Computed values

Ba2GaNbO6 (space group Fm-3m), Ga vacancy (VGa), in the growth environment that most promotes this defect by r2SCAN with HSE06 band edges (remark: further charges may be stable) -> formation energy (E_F = E_g/2) 0.91 eV
SrNb2O4 (space group Pbcm), Sr vacancy (VSr), in the growth environment that most promotes this defect by r2SCAN with HSE06 band edges (remark: further charges may be stable) -> formation energy (E_F = E_g/2) -0.72 eV
cubic magnesium stannide, Li interstitial (Li_i), in the growth environment that most promotes this defect by r2SCAN with HSE06 band edges -> formation energy (E_F = E_g/2) 0.13 eV
zinc-blende CdS (space group F-43m), F on S's site, in the growth that favours it most by r2SCAN with HSE06 band edges (remark: further charges may be stable) -> formation energy (E_F = E_g/2) 0.38 eV
PNF2 (space group Cmc21), C on N's site, in the growth that favours it most by r2SCAN+rVV10 with HSE06 band edges -> formation energy (E_F = E_g/2) 2.83 eV
CuAlSnSe4 (space group I-4), Se vacancy, in the growth that favours it most by r2SCAN+rVV10 with HSE06 band edges -> formation energy (E_F = E_g/2) 1.77 eV
MgGeTeO6 (space group P-31c), F on O's site, in equilibrium with the phases into which the crystal would decompose by r2SCAN with HSE06 band edges -> formation energy (E_F = E_g/2) 0.98 eV
calcium diselenite (space group Pbca), La atom occupying a Ca lattice site (LaCa), in the growth environment that most promotes this defect by r2SCAN with HSE06 band edges (remark: further charges may be stable) -> formation energy (E_F = E_g/2) 0.83 eV
Rb3GePSe7 (space group P-1), I atom occupying a Se lattice site (ISe), Wyckoff position 2i (0.47, 0.48, 0.7), at the chemical potential limit that most favours the defect by r2SCAN+rVV10 with HSE06 band edges -> formation energy (E_F = E_g/2) 1.36 eV
AgCuAl2S4 (space group I-42m), S vacancy, in the growth that favours it most by r2SCAN with HSE06 band edges -> formation energy (E_F = E_g/2) 2.10 eV
KGaH4 (space group Pnma), interstitial Li, in equilibrium with the phases into which the crystal would decompose by r2SCAN with HSE06 band edges (remark: further charges may be stable) -> formation energy (E_F = E_g/2) 0.20 eV
Ta2FePtSn2 (space group I-42d), In on Sn's site, in the growth that favours it most by r2SCAN with HSE06 band edges -> formation energy (E_F = E_g/2) 0.64 eV